Simulation summary

Cs3MoS3 in C2/m by r2SCAN+rVV10 => E_form -1.20 eV/atom
black phosphorus, point defect S_P by r2SCAN+rVV10 with HSE06 band edges => (0/+1) level relative to the valence band maximum 0.01 eV, (0/+1) level's depth below the conduction band minimum 0.40 eV, (−1/0) level relative to the valence band maximum 0.40 eV, (−1/0) level's depth below the conduction band minimum 0.01 eV
Cu3InC in Pm-3m by vdW-DF3-opt2 => computed band gap 0.00 eV
RbK4CuO2Se in P4/mmm by r2SCAN+rVV10 => principal EFG component Vzz at the O site 5.30 ×10²¹ V/m², oxygen electric field gradient (EFG) asymmetry parameter 0.00, O quadrupolar coupling constant CQ (absolute value) 3.28 MHz, maximum oxygen nuclear quadrupole resonance (NQR) frequency 0.985 MHz, principal EFG component Vzz at the Se site 2.32 ×10²¹ V/m², selenium electric field gradient (EFG) asymmetry parameter 0.00
HfTiPd in I4mm by r2SCAN meta-GGA => bare intraband plasma frequency ħω_p 4.51 eV, smallest principal value of unscreened ħω_p 4.11 eV, lowest volume plasmon energy Ep 13.24 eV, localised surface plasmon Q factor (−ε1/ε2) for 633 nm light 0.29, solar absorptance αs (opaque) 39 %, visible light transmittance of a 10 nm film 19 %
C8H13NO3S in P21 by r2SCAN+rVV10 => convex hull distance ΔE_hull 196 meV per atom, atomisation energy per atom 4.46 eV/atom, mass density 1.58 g/cc
HP2-SiS2 in P21/c, holes by HSE06 with spin–orbit coupling => S (600 K, doping 1e+18 cm⁻³) 756 μV/K, S (600 K, doping 1e+19 cm⁻³) 558 μV/K, S (600 K, doping 1e+20 cm⁻³) 360 μV/K, S (600 K, doping 1e+21 cm⁻³) 166 μV/K
CsBi4Te6 in C2/m by PBE0 => E_form -0.42 eV/atom
C4H16N2O8S2Zn in C2/m by r2SCAN+rVV10 => principal EFG component Vzz at the Zn site 0.79 ×10²¹ V/m², zinc electric field gradient (EFG) asymmetry parameter 0.51, Zn quadrupolar coupling constant CQ (absolute value) 2.32 MHz, maximum zinc nuclear quadrupole resonance (NQR) frequency 0.666 MHz
VNiSi2 in P21/m by r2SCAN meta-GGA => largest site-resolved magnetic moment 0.85 μB, saturation magnetisation μ_0M_s 0.00 T, absolute DOS spin polarization at EF 0.00 %, energetic preference for ferromagnetism over the lowest-lying alternative ordering -8 meV per magnetic atom
Ni2Co3O8 in C2/m, (110) surface, ending in O over O and Ni by r2SCAN meta-GGA => work function Φ 6.14 eV
SrLaAsSe in P21/m by RPA@r2SCAN => energy difference ΔE with respect to the R3m ordered configuration 1.929 meV per atom
Cs2PaPu2Se6 in C2/m by r2SCAN+rVV10 => principal EFG component Vzz at the Cs site -10.4 ×10²¹ V/m², cesium electric field gradient (EFG) asymmetry parameter 0.07, Cs quadrupolar coupling constant CQ (absolute value) 0.867 MHz, maximum cesium nuclear quadrupole resonance (NQR) frequency 0.186 MHz
Pt5Te4 in P21/c by r2SCAN meta-GGA => dNN(Pt–Te) 2.58 Å
TiSnS2 in R-3m by r2SCAN meta-GGA => dNN(Ti–S) 2.43 Å, dNN(Sn–S) 2.81 Å
MgHf2Zn6 in P6/mmm by r2SCAN meta-GGA => NN Zn–Zn separation 2.47 Å, dNN(Hf–Zn) 2.92 Å, dNN(Mg–Zn) 2.93 Å